Simulation summary

According to HSE06 + SOC, mobile electrons in 2H-PbI2 has a maximum power factor divided by relaxation time at 300 K of 4.0 ×10¹⁰ W/(m K² s), a maximum power factor divided by relaxation time at 600 K of 11 ×10¹⁰ W/(m K² s) and a maximum power factor divided by relaxation time at 900 K of 18 ×10¹⁰ W/(m K² s).
At the HSE06 + SOC level, positive charge carriers (holes) in Al2ZnSe2S2 [C2] shows a maximum power factor divided by relaxation time at 300 K of 23 ×10¹⁰ W/(m K² s), a maximum power factor divided by relaxation time at 600 K of 42 ×10¹⁰ W/(m K² s) and a maximum power factor divided by relaxation time at 900 K of 52 ×10¹⁰ W/(m K² s).
According to r2SCAN + SOC, positive charge carriers (holes) in Al2Zn3Se6 [R3] has a maximum power factor divided by relaxation time at 300 K of 7.9 ×10¹⁰ W/(m K² s), a maximum power factor divided by relaxation time at 600 K of 21 ×10¹⁰ W/(m K² s) and a maximum power factor divided by relaxation time at 900 K of 33 ×10¹⁰ W/(m K² s).
According to r2SCAN + SOC, positive charge carriers (holes) in InOCl [Pmmn] has a maximum power factor divided by relaxation time at 300 K of 34 ×10¹⁰ W/(m K² s), a maximum power factor divided by relaxation time at 600 K of 59 ×10¹⁰ W/(m K² s) and a maximum power factor divided by relaxation time at 900 K of 69 ×10¹⁰ W/(m K² s).
At the r2SCAN + SOC level, holes in BaYCuS3 [Cmcm] shows a maximum power factor divided by relaxation time at 300 K of 8.7 ×10¹⁰ W/(m K² s), a maximum power factor divided by relaxation time at 600 K of 21 ×10¹⁰ W/(m K² s) and a maximum power factor divided by relaxation time at 900 K of 29 ×10¹⁰ W/(m K² s).
According to HSE06 + SOC, positive charge carriers (holes) in Bi2Ba2O2S3 [C2/m] has a maximum power factor divided by relaxation time at 300 K of 9.6 ×10¹⁰ W/(m K² s), a maximum power factor divided by relaxation time at 600 K of 28 ×10¹⁰ W/(m K² s) and a maximum power factor divided by relaxation time at 900 K of 42 ×10¹⁰ W/(m K² s).
According to r2SCAN + SOC, mobile electrons in Bi2LuO4I [P4/mmm] has a maximum power factor divided by relaxation time at 300 K of 2.2 ×10¹⁰ W/(m K² s), a maximum power factor divided by relaxation time at 600 K of 5.7 ×10¹⁰ W/(m K² s) and a maximum power factor divided by relaxation time at 900 K of 9.1 ×10¹⁰ W/(m K² s).
At the r2SCAN + SOC level, mobile electrons in GaInCu2Se4 [I-4] (remark: The undoped crystal's own electrons and holes change the coefficient by 10 μV/K or more up to 10¹⁸ per cm³ at 600 K and up to 10¹⁹ at 900 K, and the second set's often at heavier doping and lower temperature too. Those values hang on the gap, and on giving electrons and holes the same relaxation time. r2SCAN usually makes a gap too narrow. HSE06 gives these bands a gap of 1.03 eV) shows a maximum power factor divided by relaxation time at 300 K of 0.82 ×10¹⁰ W/(m K² s), a maximum power factor divided by relaxation time at 600 K of 2.4 ×10¹⁰ W/(m K² s) and a maximum power factor divided by relaxation time at 900 K of 4.6 ×10¹⁰ W/(m K² s).
At the r2SCAN + SOC level, mobile electrons in SbAs3Se6 [P2_1/m] (remark: The undoped crystal's own electrons and holes change the coefficient by 10 μV/K or more up to 10¹⁸ per cm³ at 600 K and up to 10¹⁹ at 900 K, and the second set's often at heavier doping and lower temperature too. Those values hang on the gap, and on giving electrons and holes the same relaxation time. r2SCAN usually makes a gap too narrow. HSE06 gives these bands a gap of 0.91 eV) shows a maximum power factor divided by relaxation time at 300 K of 6.0 ×10¹⁰ W/(m K² s), a maximum power factor divided by relaxation time at 600 K of 11 ×10¹⁰ W/(m K² s) and a maximum power factor divided by relaxation time at 900 K of 16 ×10¹⁰ W/(m K² s).
At the r2SCAN + SOC level, positive charge carriers (holes) in ZnCu2Sr2O2S2 [I4/mmm] shows a peak τ-scaled power factor σS²/τ at 300 K under the constraint abs(S) ≥ 100 μV K⁻¹ of 6.8 ×10¹⁰ W/(m K² s) and a peak τ-scaled power factor σS²/τ at 600 K under the constraint abs(S) ≥ 100 μV K⁻¹ of 15 ×10¹⁰ W/(m K² s).
At the HSE06 + SOC level, electrons in Li2SnS3 [C2/c] shows a maximum power factor divided by relaxation time at 300 K of 9.1 ×10¹⁰ W/(m K² s), a maximum power factor divided by relaxation time at 600 K of 19 ×10¹⁰ W/(m K² s) and a maximum power factor divided by relaxation time at 900 K of 26 ×10¹⁰ W/(m K² s).
According to HSE06 + SOC, mobile electrons in kesterite-type SnMgCu2Se4 has a maximum power factor divided by relaxation time at 300 K of 3.7 ×10¹⁰ W/(m K² s), a maximum power factor divided by relaxation time at 600 K of 12 ×10¹⁰ W/(m K² s) and a maximum power factor divided by relaxation time at 900 K of 22 ×10¹⁰ W/(m K² s).
According to HSE, positive charge carriers (holes) in Tb2O2Te [I4/mmm] has a maximum power factor divided by relaxation time at 300 K of 35 ×10¹⁰ W/(m K² s), a maximum power factor divided by relaxation time at 600 K of 72 ×10¹⁰ W/(m K² s) and a maximum power factor divided by relaxation time at 900 K of 110 ×10¹⁰ W/(m K² s).
According to r2SCAN + SOC, mobile electrons in hexagonal Cu3P (remark: The undoped crystal's own electrons and holes change the coefficient by 10 μV/K or more up to 10²⁰ per cm³ at 300 K, up to 10²¹ at 600 K and up to 10²¹ at 900 K, and the second set's often at heavier doping and lower temperature too. Those values, of which some even have their sign reversed, hang on the overlap, and on giving electrons and holes the same relaxation time. r2SCAN can close a real gap) has a maximum power factor divided by relaxation time at 300 K of 13 ×10¹⁰ W/(m K² s), a maximum power factor divided by relaxation time at 600 K of 17 ×10¹⁰ W/(m K² s) and a maximum power factor divided by relaxation time at 900 K of 12 ×10¹⁰ W/(m K² s).
At the r2SCAN + SOC level, electrons in ZrS2 [P63mc] (remark: The undoped crystal's own electrons and holes change the coefficient by 10 μV/K or more up to 10¹⁸ per cm³ at 900 K, and the second set's often at heavier doping and lower temperature too. Those values hang on the gap, and on giving electrons and holes the same relaxation time. r2SCAN usually makes a gap too narrow. HSE06 gives these bands a gap of 1.77 eV) shows a maximum power factor divided by relaxation time at 300 K of 41 ×10¹⁰ W/(m K² s), a maximum power factor divided by relaxation time at 600 K of 82 ×10¹⁰ W/(m K² s) and a maximum power factor divided by relaxation time at 900 K of 120 ×10¹⁰ W/(m K² s).
According to r2SCAN + SOC, positive charge carriers (holes) in GaInS2 [I4/mcm] (remark: The undoped crystal's own electrons and holes change the coefficient by 10 μV/K or more up to 10²⁰ per cm³ at 300 K, up to 10²⁰ at 600 K and up to 10²⁰ at 900 K, and the second set's often at heavier doping and lower temperature too. Those values, of which some even have their sign reversed, hang on the overlap, and on giving electrons and holes the same relaxation time. r2SCAN can close a real gap. HSE06 gives these bands no gap) has a peak τ-scaled power factor σS²/τ at 600 K under the constraint abs(S) ≥ 100 μV K⁻¹ of 42 ×10¹⁰ W/(m K² s).
At the HSE06 + SOC level, positive charge carriers (holes) in NbOI2 [C2] shows a maximum power factor divided by relaxation time at 300 K of 11 ×10¹⁰ W/(m K² s), a maximum power factor divided by relaxation time at 600 K of 22 ×10¹⁰ W/(m K² s) and a maximum power factor divided by relaxation time at 900 K of 27 ×10¹⁰ W/(m K² s).
At the HSE06 + SOC level, positive charge carriers (holes) in SnGa2Te [I-42d] shows a peak τ-scaled power factor σS²/τ at 300 K under the constraint abs(S) ≥ 100 μV K⁻¹ of 4.6 ×10¹⁰ W/(m K² s), a peak τ-scaled power factor σS²/τ at 600 K under the constraint abs(S) ≥ 100 μV K⁻¹ of 17 ×10¹⁰ W/(m K² s) and a peak τ-scaled power factor σS²/τ at 900 K under the constraint abs(S) ≥ 100 μV K⁻¹ of 40 ×10¹⁰ W/(m K² s).
At the r2SCAN + SOC level, mobile electrons in PdK2Se2 [Immm] (remark: The undoped crystal's own electrons and holes change the coefficient by 10 μV/K or more up to 10¹⁸ per cm³ at 900 K, and the second set's often at heavier doping and lower temperature too. Those values hang on the gap, and on giving electrons and holes the same relaxation time. r2SCAN usually makes a gap too narrow. HSE06 gives these bands a gap of 1.62 eV) shows a maximum power factor divided by relaxation time at 300 K of 24 ×10¹⁰ W/(m K² s), a maximum power factor divided by relaxation time at 600 K of 47 ×10¹⁰ W/(m K² s) and a maximum power factor divided by relaxation time at 900 K of 68 ×10¹⁰ W/(m K² s).
At the r2SCAN + SOC level, positive charge carriers (holes) in ZnSiAsP [I2_12_12_1] shows a maximum power factor divided by relaxation time at 300 K of 13 ×10¹⁰ W/(m K² s), a maximum power factor divided by relaxation time at 600 K of 43 ×10¹⁰ W/(m K² s) and a maximum power factor divided by relaxation time at 900 K of 79 ×10¹⁰ W/(m K² s).
At the HSE06 + SOC level, mobile electrons in CdCsBr3 [P6_3/mmc] shows a maximum power factor divided by relaxation time at 300 K of 2.6 ×10¹⁰ W/(m K² s), a maximum power factor divided by relaxation time at 600 K of 9.3 ×10¹⁰ W/(m K² s) and a maximum power factor divided by relaxation time at 900 K of 18 ×10¹⁰ W/(m K² s).
According to r2SCAN + SOC, positive charge carriers (holes) in AgLaBaTe2Se [Cmcm] has a maximum power factor divided by relaxation time at 300 K of 6.4 ×10¹⁰ W/(m K² s), a maximum power factor divided by relaxation time at 600 K of 16 ×10¹⁰ W/(m K² s) and a maximum power factor divided by relaxation time at 900 K of 26 ×10¹⁰ W/(m K² s).
At the r2SCAN + SOC level, mobile electrons in RhSb2 [P2_1/c] (remark: The undoped crystal's own electrons and holes change the coefficient by 10 μV/K or more up to 10¹⁹ per cm³ at 300 K, up to 10²⁰ at 600 K and up to 10²⁰ at 900 K, and the second set's often at heavier doping and lower temperature too. Those values hang on the gap, and on giving electrons and holes the same relaxation time. HSE06 gives these bands a gap of 0.14 eV) shows a peak τ-scaled power factor σS²/τ at 300 K under the constraint abs(S) ≥ 100 μV K⁻¹ of 29 ×10¹⁰ W/(m K² s).
According to HSE06 + SOC, electrons in hilgardite-1A (Ca2B5O9Cl·H2O) [P1] has a maximum power factor divided by relaxation time at 300 K of 3.2 ×10¹⁰ W/(m K² s), a maximum power factor divided by relaxation time at 600 K of 8.5 ×10¹⁰ W/(m K² s) and a maximum power factor divided by relaxation time at 900 K of 15 ×10¹⁰ W/(m K² s).